Calculated properties

Compound & Space group & Functional & Bulk elastic modulus [GPa] \\
\hline
Au$_2$BaS$_4$Sn & C222$_1$ & r2SCAN+rVV10 & 38 \\